Fm3̄m Xe(111)/R3̄m Sb₂Te₂Se(0001) junction by r2SCAN+rVV10 => work of separation 0.179 J/m², shortest distance across 4.43 Å, interface dipole -0.118 eV
amorphous Si₀.₄₁Ca₀.₂₅B₀.₁₉Al₀.₁₅O₁.₃₅₄N₀.₁₅ by r2SCAN+rVV10 (remark: a learned potential made the glass) => mean Born charge (Al) 2.69 e, mean Born charge (B) 1.96 e, mean Born charge (Ca) 2.36 e, mean Born charge (N) -1.97 e, mean Born charge (O) -1.73 e, mean Born charge (Si) 3.10 e
KSnFI2 [P21/m], sheet, 2 layers by HSE06+D3 => cleavage energy 0.16 J/m²
orthorhombic MgHg₂Pb₂Te₅ [Imm2] by SevenNet-0+D3(BJ) (machine-learned potential) => formation energy -0.27 eV per atom
orthorhombic Rb₂MnSe₂ [Ibam] by r2SCAN+rVV10 and HSE06 => electronic permittivity 3.79, ionic permittivity 3.00, refractive index 1.95, birefringence 0.155, reflectance below the gap 0.103, electronic polarisability 18.5 Å³ per formula unit
zinc-blende GeSi, V_Si by r2SCAN with HSE06 band edges => transition level above valence band (-1/-2) 0.60 eV, transition level below conduction band (-1/-2) 0.50 eV
AlB2-type YB2 [P6/mmm], dilute O solute on B's site by r2SCAN => heat of solution at saturation 3.54 eV, change of volume 1.8 Å³ per solute atom, strongest binding with a neighbouring vacancy 1.36 eV
P4/mmm TiAlN₂(001) [rock salt (100)]/R3̄m RbLaO₂(101̄4) junction by r2SCAN+rVV10 (remark: this method failed a lab check: work of separation) => work of separation 1.18 J/m²